First-principles data

formula, symmetry, theory, remark, result
RbKLiRhH6, "P3m1, trigonal", r2SCAN, -, volume of the unit cell 144.9 Å³; number of atoms in the cell 10
KNaNdNbO5, P4/nmm, r2SCAN, -, cell volume (18 atoms) 271.3 Å³
KSiAsTe, "Pca21, orthorhombic", r2SCAN, -, unit cell volume 501.8 Å³; number of atoms in the cell 16
PtSi5C5Sn, "P3m1, trigonal", SevenNet-l3i5 (machine-learned potential), -, cell volume 151.7 Å³; number of formula units Z 1
Mg4TaAg5, "P4/mmm, tetragonal", TM, doubtful: it relaxed to a cell whose proportions differ from the given one's by over 8%, conventional cell volume (Z = 1) 174.7 Å³
RuIn3, "P42/mnm, tetragonal", r2SCAN, -, cell volume (16 atoms) 360.0 Å³
NaLi3TiSe4, P-43m, MACE-MPA-0 (machine-learned potential), -, volume of the unit cell (Z = 1) 238.8 Å³
Ca2Al3, "Immm, orthorhombic", HSE06, -, unit cell volume 246.9 Å³; number of atoms in the cell 10